[r2SCAN-L] Sr3Al3N5 in P-1, No. 2, element: Al: mean absolute magnetic shielding of the ²⁷Al nuclei = 493 ppm, spread of ²⁷Al isotropic shieldings across sites = 6 ppm